DFT results

DFT-HSE06 predicts that BeCdPb2S4 [P3m1, #156] (with the lattice vectors of Pb2CdBeSe4) has an average nearest-neighbor distance of 2.531 Å and a mean distance between the S site and its first-shell neighbors of 2.710 Å.
r²SCAN with HSE06 band edges predicts that N on S's site in BiRhS [P213] has a number of unpaired electrons per defect of charge +1 of 0.00, a number of unpaired electrons per defect of charge 0 of 1 and a number of unpaired electrons per defect of charge -1 of 0.00.
DFT-r2SCAN predicts that PtRhNiMo [I-4m2, #119] has a Pt 5d electron count per atom (filled states) of 8.8 and a band center ε_5d − EF of occupied Pt states of -4.38 eV.
DFT-HSE06 predicts that a vacancy of O next to a vacancy of Sc in cubic Sc2O3 [Ia-3] has a pair binding energy (energy cost of separating the pair) for V(O)⁺² + V(Sc)⁻³ → (V(O)–V(Sc))⁻¹ of 2.56 eV, a pair binding energy (energy cost of separating the pair) for V(O)⁺¹ + V(Sc)⁻³ → (V(O)–V(Sc))⁻² of 1.34 eV and a pair binding energy (energy cost of separating the pair) for V(O)⁰ + V(Sc)⁻³ → (V(O)–V(Sc))⁻³ of 0.15 eV.
r²SCAN+rVV10 gives EuN3O9 [P2_1/c, #14] a mean atoms-in-molecules (AIM) basin volume for Eu of 14.5 Å^3, a mean atoms-in-molecules (AIM) basin volume for N of 5.8 Å^3 and a mean atoms-in-molecules (AIM) basin volume for O of 14.7 Å^3.
DFT-r2SCAN gives AgLaCaGe [F-43m, #216] a La 5d electron count per atom (filled states) of 2.4, a band center ε_5d − EF of occupied La states of -2.47 eV, a La 4f electron count per atom (filled states) of 0.2, a band center ε_4f − EF of occupied La states of -1.55 eV, an Ag 4d electron count per atom (filled states) of 9.8 and a band center ε_4d − EF of occupied Ag states of -5.33 eV.
r²SCAN+rVV10 predicts that orthorhombic antiperovskite Ba3GeO has a minimum barium–oxygen bond distance d_min of 2.72 Å and a minimum barium–germanium bond distance d_min of 3.30 Å.
r²SCAN+rVV10 predicts that CdSeO3 [Pnma, #62] has a density of 5.94 g/cm3, a decomposition energy (negative if stable) of -69 meV atom⁻¹ and a cohesive energy of 3.69 eV atom⁻¹.
rev-vdW-DF2 predicts that Ga2Mg2S3Te2 [P-3m1, #164] has an electron band mass of 0.29 m_e.
r²SCAN+SOC gives hole carriers in ZnBa3ON2 [P4/mmm, #123] (remark: The undoped crystal's own electrons and holes change the coefficient by 10 μV/K or more up to 10¹⁸ per cm³ at 600 K and up to 10¹⁹ at 900 K, and the second set's often at heavier doping and lower temperature too. Those values, of which some even have their sign reversed, hang on the gap, and on giving electrons and holes the same relaxation time. r2SCAN usually makes a gap too narrow. HSE06 gives these bands a gap of 1.21 eV) a peak relaxation-time-normalized power factor at 300 K with S at least 100 μV K⁻¹ in absolute value of 21 ×10¹⁰ W/(m K² s).
r²SCAN+rVV10 gives AgH2I3 [P-1, #2] a calculated Eg^dir of 3.21 eV and a calculated band gap in the presence of spin-orbit coupling of 2.94 eV.
r²SCAN+rVV10 gives the Sc2TeSe2 (010) surface [Immm, #71] a surface energy of 0.48 J/m^2.